First-principles data

Q: What does r2SCAN+rVV10 give for ordered Sn3AsSe1.5S0.5 (C2/m)?
A: The band centre from the Fermi level (filled shells, As 4p) is -3.22 eV, the electrons per atom (filled shells, Se 4p) is 4.5, the band centre from the Fermi level (filled shells, Se 4p) is -3.42 eV, the electrons per atom (filled shells, S 3p) is 4.6 and the band centre from the Fermi level (filled shells, S 3p) is -3.66 eV.

Task: estimate the DFT (r2SCAN) result for Lu2Co12P7 (P-6).
Answer: band centre from the Fermi level (filled shells, P 3p) -5.60 eV

Q: What does r2SCAN+rVV10 give for Na2AgSnCl6 (R3)?
A: The band centre from the Fermi level (filled shells, Cl 3p) is -3.69 eV.

Task: estimate the r2SCAN+rVV10 result for La2PSe (R-3m).
Answer: band centre from the Fermi level (filled shells, Se 4p) -4.10 eV

Q: What does r2SCAN+U+rVV10 give for Cs2TlMnBr6 (Fm-3m)?
A: The band centre from the Fermi level (filled shells, Mn 3d) is -4.06 eV, the electrons per atom (filled shells, Br 4p) is 5.5 and the band centre from the Fermi level (filled shells, Br 4p) is -2.33 eV.

Q: What does r2SCAN+rVV10 give for Y3SnSe2 (Immm)?
A: The band centre from the Fermi level (filled shells, Se 4p) is -4.86 eV.

Task: estimate the r2SCAN+rVV10 result for Y6AsP2Te3 (C2/m).
Answer: band centre from the Fermi level (filled shells, P 3p) -3.42 eV, electrons per atom (filled shells, Te 5s) 1.6, band centre from the Fermi level (filled shells, Te 5s) -12.38 eV, electrons per atom (filled shells, Te 5p) 4.6 and band centre from the Fermi level (filled shells, Te 5p) -3.98 eV

Q: What does r2SCAN+rVV10 give for Y3SbTe2 (Immm)?
A: The band centre from the Fermi level (filled shells, Te 5s) is -12.88 eV, the electrons per atom (filled shells, Te 5p) is 4.5 and the band centre from the Fermi level (filled shells, Te 5p) is -4.58 eV.

Q: What does DFT (r2SCAN) give for LaZrFe2Ge2C (Cm)?
A: The band centre from the Fermi level (filled shells, Fe 3d) is -2.98 eV, the electrons per atom (filled shells, Ge 4s) is 1.4, the band centre from the Fermi level (filled shells, Ge 4s) is -9.10 eV, the electrons per atom (filled shells, Ge 4p) is 3.1, the band centre from the Fermi level (filled shells, Ge 4p) is -3.17 eV and the electrons per atom (filled shells, C 2p) is 3.4.

Q: What does DFT (r2SCAN) give for Lu5Zr3Ni16As12 (P-62m)?
A: The band centre from the Fermi level (filled shells, Ni 3d) is -2.15 eV, the electrons per atom (filled shells, As 4s) is 1.5, the band centre from the Fermi level (filled shells, As 4s) is -12.55 eV, the electrons per atom (filled shells, As 4p) is 3.9 and the band centre from the Fermi level (filled shells, As 4p) is -4.83 eV.

Task: estimate the DFT (r2SCAN) result for CuGaRhS4 (P4122).
Answer: band centre from the Fermi level (filled shells, Rh 4d) -2.63 eV, electrons per atom (filled shells, S 3p) 4.5 and band centre from the Fermi level (filled shells, S 3p) -3.27 eV

Q: What does DFT (r2SCAN) give for La2Pd4InAs3 (P-4m2)?
A: The band centre from the Fermi level (filled shells, As 4p) is -3.66 eV.

Task: estimate the DFT (r2SCAN) result for Y6PSe3S2 (C2/m).
Answer: band centre from the Fermi level (filled shells, S 3p) -5.61 eV

Task: estimate the r2SCAN+rVV10 result for Am2Se2S (Cmcm).
Answer: band centre from the Fermi level (filled shells, S 3p) -2.92 eV

Task: estimate the DFT (r2SCAN) result for ordered Zr1.5Ti0.5CSb (P3m1).
Answer: band centre from the Fermi level (filled shells, Sb 5s) -9.90 eV, electrons per atom (filled shells, Sb 5p) 3.5 and band centre from the Fermi level (filled shells, Sb 5p) -3.42 eV

Q: What does DFT (r2SCAN) give for HfTiCSb (P-6m2)?
A: The band centre from the Fermi level (filled shells, Sb 5s) is -10.04 eV, the electrons per atom (filled shells, Sb 5p) is 3.5 and the band centre from the Fermi level (filled shells, Sb 5p) is -3.69 eV.

Task: estimate the DFT (r2SCAN) result for BaYMn2S5 (P4/mmm).
Answer: band centre from the Fermi level (filled shells, S 3p) -3.05 eV

Q: What does r2SCAN+rVV10 give for Na2Pa2ZrSe6 (C2/m)?
A: The band centre from the Fermi level (filled shells, Se 4p) is -3.65 eV.

Task: estimate the r2SCAN+U+rVV10 result for Tl3Co2Br8 (P-1).
Answer: band centre from the Fermi level (filled shells, Br 4p) -1.72 eV

Task: estimate the r2SCAN+rVV10 result for CaLa3Bi4 (Pm-3m).
Answer: band centre from the Fermi level (filled shells, Bi 6p) -1.17 eV